| compound | symmetry | system | method | remark | result |
|---|---|---|---|---|---|
| Ho-Ir-Sn compound HoIrSn | P-62m | - | r2SCAN | - | plasma energy ħω_p 3.5 eV; Fermi velocity vF (rms) 0.37 ×10⁶ m/s; electron–phonon coupling-weighted log-average phonon energy ħω_log 9.6 meV; λ-weighted rms phonon frequency √⟨ω²⟩ 12 meV; product λ⟨ω²⟩ of electron-phonon coupling strength and mean-square phonon energy 110 meV²; median phonon energy weighted by α²F(ω)/ω 11 meV |
| Ag3Mg2P5O16 | P2/c | - | r2SCAN | - | electron DOS effective mass 0.58 m_0; CB effective density of states at room temperature 1.1e+19 cm^-3; energy separation to the next conduction band 0.24 eV; valence-band hole effective mass 11 m_0; effective hole mass for density of states calculations 14 m_0; valence-band effective DOS at room temperature 1.4e+21 cm^-3 |
| Al2Si2O7 | C2/c | Si-on-Al antisite (SiAl), growth conditions most conducive to defect formation | r2SCAN with HSE06 band edges | - | formation energy at the VBM for charge state +1 -2.91 eV; formation energy at the VBM for charge state 0 3.33 eV; formation energy at the VBM for charge state -1 9.71 eV; formation energy at the VBM for charge state -2 16.13 eV; formation energy at the VBM for charge state -3 23.08 eV |
| RbNa2SbBr6 | R3 | - | r2SCAN+rVV10 | - | electron DOS effective mass 9.1 m_0; CB effective density of states at room temperature 6.9e+20 cm^-3; energy separation to the next conduction band 0.03 eV; valence-band hole effective mass 10 m_0; effective hole mass for density of states calculations 15 m_0; valence-band effective DOS at room temperature 1.4e+21 cm^-3 |
| orthorhombic RuP2(101) on top of zinc-blende ZnTe(100) | - | - | r2SCAN+rVV10 with HSE06 band edges | - | valence band offset (film relative to the substrate) -0.12 eV; conduction band offset (film relative to the substrate) -1.11 eV |
| mercury zinc selenide Hg2ZnSe3 | Cc | (001)-oriented surface, Se termination above Hg2Zn | r2SCAN+rVV10 | - | WF 5.62 eV |
| Ca5FePb3 | P63/mcm | - | r2SCAN | - | ⟨V_Bader⟩(Ca) 15.9 Å³; ⟨V_Bader⟩(Fe) 31.2 Å³; ⟨V_Bader⟩(Pb) 51.1 Å³ |
| Y-In-Sn compound YIn2Sn | I-4m2 | - | r2SCAN | - | resistivity × MFP, worst axis 15.8 ×10⁻¹⁶ Ω m² |
| zirconium selenide ZrSe3 | P2_1/m | - | r2SCANh | of the electrons alone, at long wavelengths | refractive index n 2.81; double refraction 0.687 |
| Ba3In(BO3)3 | R-3 | temperature: 300 K | r2SCAN | - | percentage ratio of third-order to harmonic forces under classical thermal sampling 14; four-phonon scattering as a percentage of all scattering of heat-carrying phonons 6; percent of lattice heat conduction due to interband phonon tunneling 13 |
| La3BO3N2 | Pnma | at 600 K | r2SCAN | - | phonon frequency below which 50% of the heat is carried for a grain size of 100 nm 66 1/cm; phonon frequency below which 90% of the heat is carried for a grain size of 100 nm 352 1/cm |
| Ca-Y-Rh compound CaYRh2 | P4/mmm | - | r2SCAN | - | resistivity × MFP, worst axis 13.6 ×10⁻¹⁶ Ω m² |
| chromium nickel boride CrNiB3 | Cmcm | - | r2SCAN | - | n(Cr 3d) per atom summed over filled states 5.0; band center ε_3d − EF of occupied Cr states -2.93 eV; n(Ni 3d) per atom summed over filled states 8.7; band center ε_3d − EF of occupied Ni states -3.01 eV; n(B 2p) per atom summed over filled states 2.6; band center ε_2p − EF of occupied B states -6.03 eV |
| La-Ni-Cu-Sn compound LaNiCuSn2 | P4/nmm | - | r2SCAN | - | K0 94 GPa |
| Ca-Al compound CaAl4 | I4/mmm | - | r2SCAN | - | superconducting gap parameter Δ 0.052 meV; London length λL 50 nm; ξ 2300 nm; Sommerfeld constant γ including the electron-phonon factor (1 + λ) 4.6 mJ/(K² mol of formula units); electronic density of states N(EF) for both spin directions 0.27 per eV per atom; plasma energy ħω_p 4.7 eV |
| Ni-Rh-Ir compound NiRh6Ir2 | P-1 | - | r2SCAN | - | d ln M/d ln V 5.50; bulk modulus B 284 GPa |